Ba1 Nb2 O11 P2 in R-3c, (01-114) slab, outermost layer O, subsurface a half layer of O and O, from the bulk band edges
functional: HSE
surface electron affinity χ: 4.9 eV

O6 Sc1 Y3 in Cmc2_1
functional: r²SCAN
rms atomic displacement of yttrium per Cartesian direction at 0 K: 0.035 angstrom
rms atomic displacement of scandium per Cartesian direction at 0 K: 0.040 angstrom
rms atomic displacement of oxygen per Cartesian direction at 0 K: 0.056 angstrom

Sr3Ag2Br8 in C2/m
functional: r2SCAN+rVV10
electron DOS effective mass: 0.47 m_e
effective DOS Nc (T = 300 K): 8.2e+18 per cm³
energy difference between the first and second conduction bands: 1.52 eV
valence-band hole effective mass: 2.6 m_e
density of states effective mass of holes: 3.4 m_e
effective valence band density of states (300 K): 1.5e+20 per cm³

As2 Ga4 P1 Sb1 in I-4, -1% uniaxial strain along [110]
functional: LC-ωPBE
wavenumber of the lowest-lying optical phonon at the Brillouin zone centre (negative if imaginary): 90.24 1/cm

ThRh in Cmcm
functional: r²SCAN
ε1 at 633 nm: 2.8
imaginary part of the dielectric constant at a wavelength of 633 nm: 25

Ge3As2Sb in C2/m, -1.5% biaxial strain in the (001) plane
functional: r2SCAN+D3(BJ)
atomic volume: 24 Å³ per atom

Cu3 Si2 Y1 in C2/m
functional: r²SCAN
mean Bader basin volume V_Bader of Y: 15.3 Å^3
mean Bader basin volume V_Bader of Cu: 13.3 Å^3
mean Bader basin volume V_Bader of Si: 17.8 Å^3

Mn1 Si1 Zr1 in Pnma, (101) slab, outermost layer ZrSi, subsurface Zr
functional: r²SCAN
work function Φ: 3.6 eV

C8H5N4NaO4 in P-1, holes
functional: HSE06 with spin–orbit coupling
remark: The holes are so heavy that they may hop rather than move in bands, which the calculation assumes
(S²σ/τ)_max at T = 600 K: 4.5 ×10¹⁰ W/(m K² s)
(S²σ/τ)_max at T = 900 K: 3.9 ×10¹⁰ W/(m K² s)

Cs2 F4 Zn1 in I4/mmm
functional: r2SCAN shifted to the HSE06 gap
optical absorption edge at 1 μm⁻¹ (direct transitions only): 7.89 eV
theoretical offset of the absorption onset above the band gap: 0.94 eV
optical absorption edge at 10 μm⁻¹ (direct transitions only): 8.30 eV
direct absorption coefficient at 589 nm: 0.00 per μm
ideal solar cell efficiency for a 0.5 μm thick absorber with direct absorption only: 0.0 %

Be2SnGeP4 in I-4, Sm on Sn's site
functional: r2SCAN with HSE06 band edges
Franck–Condon shift for electron capture at charge 0: 0.33 eV
average phonon energy for electron capture in charge state 0: 31 meV
emission FWHM at room temperature for electron capture in charge state 0: 0.32 eV

Fe3 Hf8 Ni1 in P422
functional: mBEEF
atomic volume: 17 Å³ per atom

Lu2 O4 Sr1 in Pnma, F replacing O (FO), site 4c at 0.48 0.25 0.28, in the growth that favours it most
functional: r2SCAN with HSE06 band edges
defect formation enthalpy with the Fermi energy at midgap: -0.82 eV

C6H8CdCl2N2 in P2_1/m
functional: r2SCAN+rVV10
elastic stiffness C46: 0.3 GPa

NbMnFe in Imma
functional: GGA-PBEsol
average DOS within approximately ±0.2 eV of the Fermi level: 1.266 states/eV per atom
Voigt–Reuss–Hill shear modulus: 110.4 GPa
Young's modulus (Voigt–Reuss–Hill average): 291.3 GPa
polycrystalline Poisson's ratio ν (Hill average): 0.320
polycrystalline longitudinal elastic wave velocity vl: 6.794 km/s
polycrystalline shear wave velocity: 3.498 km/s

Au2 Ca1 Ga2 Sc1 in P-3m1, at 4 GPa
functional: vdW-DF3-opt1
average DOS within approximately ±0.2 eV of the Fermi level: 0.396 states/eV per atom

Bi1 In1 in P4/nmm
functional: GGA-PBEsol
wavenumber of the lowest-lying optical phonon at the Brillouin zone centre (negative if imaginary): 43.94 1/cm

vacancy-ordered double perovskite Rb2SnBr6 in Fm-3m
functional: PBE+D3
lattice constant a: 10.684 angstrom
observed: a = 10.6 Å (J1_1 (K2PtCl6 type), diffraction)

Cd1 Se2 Zn1 in P3m1
functional: Stillinger-Weber (force field)
atomic volume: 25 Å³ per atom

Hg4CdF10 in I4/m
functional: r²SCAN
E_above_hull: 1 meV atom⁻¹
atomisation energy per atom: 2.57 eV atom⁻¹
density: 8.75 g/cm^3
ΔEf with SOC: -1.770 eV atom⁻¹

BaSrCa2O2Te2 in P3m1, +1.2% biaxial strain in the (0001) plane
functional: GGA-PBEsol
wavenumber of the lowest-lying optical phonon at the Brillouin zone centre (negative if imaginary): 47.13 1/cm
one-third of the trace of the high-frequency dielectric tensor: 4.777
n∞ (orientational average): 2.186
birefringence (ne − no): -0.037

In2 Pt1 in Fm-3m, (311) slab, 9.6 Å film
functional: r²SCAN
mean nearest-neighbour (NN) spacing: 2.710 angstrom
height difference between the highest and lowest nuclei in the film: 8.616 angstrom
shortest nearest-neighbor distance: 2.656 angstrom

Sr2RhTaO6 in I4/m, Ta vacancy
functional: DD-RSH-CAM
(-5/-4) charge transition level above the VBM: 1.91 eV
(-5/-4) charge transition level below the CBM: 2.31 eV

Ag1 Zn5 in Cmmm, +2.4% biaxial strain in the (001) plane
functional: r²SCAN
lattice constant a: 3.962 angstrom
cell parameter along the b axis: 12.11 angstrom
unit-cell parameter c: 3.709 angstrom
density: 8.110 g/cm^3
mean nearest-neighbour (NN) spacing: 2.691 angstrom
minimum distance from Zn to its nearest neighbors: 2.679 angstrom